Calculated properties

Crystal  Space group  System  Functional  Remark  Result
Y0.25Sn0.75MgCu4  F-43m  random alloy  r2SCAN  -  enthalpy of mixing 18.4 meV atom⁻¹; alloy interaction parameter 0.588 eV per shared site; D_calc 7.40 g cm⁻³; relative volume deviation from Vegard's law 0.5 %
Sc0.2In1.8Ge2O7  C2/m  random alloy  r2SCAN  -  enthalpy of mixing 0.0 meV atom⁻¹; alloy interaction parameter 0.002 eV per shared site; D_calc 5.53 g cm⁻³; relative volume deviation from Vegard's law -0.2 %
Co2Mn0.5Hf0.5Sn  Fm-3m  random alloy  r2SCAN  -  enthalpy of mixing 22.1 meV atom⁻¹; alloy interaction parameter 0.353 eV per shared site; total spin moment per atom 0.88 μB per atom; D_calc 10.35 g cm⁻³; relative volume deviation from Vegard's law 0.6 %
Sb1.5In0.5S3  Pnma  random alloy  r2SCAN+rVV10  The cell didn't keep the structure that is given, since its atoms moved up to 1.0 Å from their sites, the atoms of one kind of site moved 0.91 Å together and it was strained by 12%, so its values are those of a distorted form  enthalpy of mixing 11.5 meV atom⁻¹; alloy interaction parameter 0.153 eV per shared site; D_calc 4.55 g cm⁻³; relative volume deviation from Vegard's law 0.3 %
SiSSe  Ibam  random alloy  r2SCAN+rVV10  -  enthalpy of mixing 4.4 meV atom⁻¹; alloy interaction parameter 0.026 eV per shared site; D_calc 2.92 g cm⁻³; relative volume deviation from Vegard's law 0.8 %
Sr0.25Y0.75PtSn  Pnma  random alloy  r2SCAN  -  enthalpy of mixing 13.9 meV atom⁻¹; alloy interaction parameter 0.222 eV per shared site; D_calc 9.92 g cm⁻³; relative volume deviation from Vegard's law -0.1 %
Ni0.75Ag2.25Pt  Pm-3m  random alloy  r2SCAN  -  enthalpy of mixing 112.6 meV atom⁻¹; alloy interaction parameter 0.801 eV per shared site; total spin moment per atom 0.20 μB per atom; D_calc 12.82 g cm⁻³; relative volume deviation from Vegard's law 1.7 %
Sn0.738Hf0.262O2  P42/mnm  random alloy  r2SCAN  -  enthalpy of mixing 11.7 meV atom⁻¹; alloy interaction parameter 0.181 eV per shared site; D_calc 7.53 g cm⁻³; relative volume deviation from Vegard's law 0.2 %